When a-Al$_{20.4}$Zr$_{14.2}$Ta$_{1.8}$O$_{63.6}$ is calculated with r²SCAN+rVV10 (remark: a learned potential made the glass), the phonon contribution to the entropy at 300 K is 1.89 k_B per atom and the vibrational zero-point energy is 80.5 meV per atom. When a-InAsSe (atomic ratio In:As:Se = 17:48:35) is calculated with r²SCAN+rVV10 (remark: a learned potential made the glass), the phonon contribution to the entropy at 300 K is 4.90 k_B per atom and the vibrational zero-point energy is 25.9 meV per atom. When amorphous Ga54In26Zn20 oxide is calculated with r²SCAN+rVV10 (remark: a learned potential made the glass), the phonon contribution to the entropy at 300 K is 2.53 k_B per atom and the vibrational zero-point energy is 65.8 meV per atom. When a-Ta$_{26.3}$Hf$_{2.6}$O$_{71.1}$ is calculated with r²SCAN+rVV10 (remark: a learned potential made the glass), the phonon contribution to the entropy at 300 K is 2.45 k_B per atom and the vibrational zero-point energy is 71.4 meV per atom. We ran r²SCAN+rVV10 on Si-C glass (46 at.% C, balance Si, 2.253 g/cc) (remark: a learned potential made the glass) and found that its phonon contribution to the entropy at 300 K is 1.50 k_B per atom and its vibrational zero-point energy is 92.5 meV per atom. When a-GaSbSe (atomic ratio Ga:Sb:Se = 7:17:76) is calculated with r²SCAN+rVV10 (remark: a learned potential made the glass), the phonon contribution to the entropy at 300 K is 5.26 k_B per atom and the vibrational zero-point energy is 23.7 meV per atom. When a-SiC$_{0.545}$N$_{0.727}$ (2.489 g/cc) is calculated with r²SCAN+rVV10 (remark: a learned potential made the glass), the phonon contribution to the entropy at 300 K is 1.34 k_B per atom and the vibrational zero-point energy is 103 meV per atom. When a-Hf$_{24}$Si$_{9.3}$O$_{66.7}$ is calculated with r²SCAN+rVV10 (remark: a learned potential made the glass), the phonon contribution to the entropy at 300 K is 2.24 k_B per atom and the vibrational zero-point energy is 77.9 meV per atom.